Simulation summary

MACE-MPA-0 (machine-learned potential) predicts that Ag2CoSiTe4 (I-42m) has a unit cell volume (Z = 2) of 465.1 Å³.
r²SCAN predicts that ThMn26Co27 (Pm-3m) has a unit cell volume (Z = 1) of 638.8 Å³.
r²SCAN gives GaIrO4 (P21/c) a unit cell volume (12 atoms) of 124.2 Å³ and a volume per atom of 10.35 Å³.
GFN1-xTB (tight binding) gives Ga4N3Sb (Amm2) a unit cell volume (Z = 2) of 266.2 Å³.
AM05 gives WC-type RuC a unit cell volume of 19.18 Å³ and a number of atoms in the cell of 2.
LDA predicts that InGa4P4Sb (R3m) has a unit cell volume (hexagonal axes) of 667.5 Å³ and a number of atoms in the cell of 30.
GGA-PBE gives IrCo2Ni (P21/m) a unit cell volume of 95.85 Å³, a number of formula units Z of 2 and a volume per atom of 11.98 Å³.
r2SCAN+rVV10 predicts that NiNb3F18 (P-1) has a unit cell volume (Z = 2) of 568.0 Å³.
r²SCAN gives Ta6MnAl6 (R-3m) a unit cell volume (hexagonal axes) of 620.5 Å³, a number of atoms in the cell of 39 and a volume per atom of 15.91 Å³.
r2SCAN+rVV10 gives Cs2UAs2S6 (C2/m) a unit cell volume (Z = 2) of 688.8 Å³.
r²SCAN gives Sc3Rh2In4 (P-6) a unit cell volume of 179.9 Å³ and a number of atoms in the cell of 9.
PET-OMat-S (machine-learned potential) predicts that scheelite-type ZrGeO4 has a unit cell volume (Z = 4) of 258.1 Å³.
r²SCAN gives Co4NiPt3 (I4/mmm) a unit cell volume (16 atoms) of 204.3 Å³.
r²SCAN gives Ti2Mn2VFeAl2 (P-4m2) (remark: doubtful) a unit cell volume of 113.9 Å³ and a number of atoms in the cell of 8.
GGA-PBEsol gives NaI (Fm-3m) a unit cell volume of 261.2 Å³, a number of atoms in the cell of 8 and a volume per atom of 32.65 Å³.
r²SCAN predicts that BaAg2HfSe3S (P1) has a unit cell volume (Z = 1) of 221.7 Å³ and a volume per atom of 27.71 Å³.
GGA-PBEsol gives Cs3MoO3F3 (R3) a unit cell volume (hexagonal axes, 30 atoms) of 628.7 Å³.
optB88-vdW predicts that hexagonal close-packed Re has a unit cell volume (2 atoms) of 30.05 Å³.
r2SCAN+rVV10 predicts that B2O2S (R32) has a unit cell volume (hexagonal axes) of 757.8 Å³ and a number of formula units Z of 9.
PET-OMat-S (machine-learned potential) gives ZrWN2 (Pmm2) a unit cell volume of 44.83 Å³ and a number of formula units Z of 1.
BEEF-vdW predicts that A-type Y2O3 has a unit cell volume of 69.57 Å³ and a number of atoms in the cell of 5.
GGA-PBE gives YCr4Ge2 (P42/mnm) a unit cell volume (Z = 2) of 215.6 Å³.
GGA-PBEsol predicts that Sr2Au (Cmce) has a unit cell volume of 487.2 Å³ and a number of atoms in the cell of 12.
LDA gives MgSiAs2 (Pna21) a unit cell volume (16 atoms) of 368.1 Å³.
r2SCAN+rVV10 predicts that YMoSbO7 (P21/c) has a unit cell volume of 1002 Å³ and a number of atoms in the cell of 80.
LDA gives defect chalcopyrite ZnAl2Se4 a unit cell volume (14 atoms) of 318.4 Å³ and a volume per atom of 22.75 Å³.
LDA gives Cd3ZnO4 (Cmmm) a unit cell volume of 189.9 Å³ and a number of formula units Z of 2.
PET-OMat-S (machine-learned potential) predicts that Cd5PbS6 (Cm) has a unit cell volume of 663.8 Å³ and a number of atoms in the cell of 24.
r²SCAN gives Hf2FeP (P21/m) a unit cell volume of 131.8 Å³ and a number of atoms in the cell of 8.
HSE06 gives Ba2ScO3 (Immm) a unit cell volume of 220.4 Å³, a number of formula units Z of 2 and a volume per atom of 18.37 Å³.
HSE06 predicts that Hg2Cd2Se3Te (Pm) has a unit cell volume (8 atoms) of 246.0 Å³.
EAM (force field) gives Ti3Co2Ag3 (P-62m) a unit cell volume (Z = 1) of 130.4 Å³ and a volume per atom of 16.30 Å³.